DFT results

Crystal & Symmetry & Case & Functional & Remark & Result \\
\hline
ordered ZnTe0.5Se0.5 & No. 122 & Te_Zn defect & r2SCAN+rVV10 with HSE06 band edges & - & free-to-bound emission linewidth at room temperature (hole capture in charge state -1) 0.45 eV \\
Ba(PF6)F & No. 2 & H_i defect & r2SCAN with HSE06 band edges & - & free-to-bound emission linewidth at room temperature (hole capture in charge state -1) 1.03 eV \\
Dy2O3 & No. 206 & F_O defect & DD-RSH-CAM & further charges may be stable & free-to-bound emission linewidth at room temperature (hole capture in charge state 0) 0.69 eV \\
wolframite InTaO4 & No. 13 & Cl_O defect, 4g site at (0.24, 0.12, 0.6) & r2SCAN with HSE06 band edges & - & free-to-bound emission linewidth at room temperature (hole capture in charge state 0) 0.67 eV \\
TbErAg2Se4 & No. 35 & Zr_Tb defect & r2SCAN with HSE06 band edges & further charges may be stable & free-to-bound emission linewidth at room temperature (hole capture in charge state 0) 0.27 eV \\
ordered Mg0.75Zn0.25O & No. 123 & N_O defect, 1d site at (0.5, 0.5, 0.5) & r2SCAN with HSE06 band edges & - & emission bandwidth at room temperature for electron capture by a center of charge 0 0.61 eV \\
kesterite Ag2ZnSiSe4 & - & V_Se defect & r2SCAN with HSE06 band edges & - & emission bandwidth at room temperature for electron capture by a center of charge +2 0.39 eV \\
Li2GeO3 & No. 36 & Cl_O defect, Wyck. 8b, frac. coords. 0.15 0.18 0.4 & r2SCAN with HSE06 band edges & - & free-to-bound emission linewidth at room temperature (hole capture in charge state -1) 0.74 eV \\